First-principles data

- Co2NiPt2CuAl6 in Pmm2: PBEsol cell volume V 152.1 Å³, number of atoms in the cell 12
- Cr2MoZn12 in I4/m: PBEsol cell volume V 420.9 Å³, number of formula units Z 2
- CdS2Se2Zn3 in P3m1: PBEsol cell volume V 177.5 Å³, number of atoms in the cell 8
- Co4Ga3Ti in Pmmm: r2SCAN cell volume V 94.47 Å³, number of formula units Z 1
- BiCd3ClI2 in Pm: PBEsol cell volume V (7 atoms) 270.0 Å³
- CdLi2Se3SiTe in Cm: PBEsol cell volume V (16 atoms) 396.8 Å³
- MgHgSe2 in Pmn21: r²SCAN+rVV10 cell volume V (8 atoms) 219.4 Å³, volume per atom 27.43 Å³
- SbSe2 in C2/m: r²SCAN+D3(BJ) cell volume V 657.6 Å³, number of formula units Z 8
- AcNa2S4Y in P2/m: r²SCAN+rVV10 cell volume V (Z = 1) 197.4 Å³
- antiperovskite CInNi3: r2SCAN cell volume V 56.50 Å³, number of formula units Z 1, volume per atom 11.30 Å³
- LuAlTa2O8 in P2: MACE-MPA-0 (machine-learned potential) cell volume V 138.6 Å³, number of atoms in the cell 12
- AlAs2In2Sb in Imm2: r2SCAN cell volume V (Z = 2) 344.0 Å³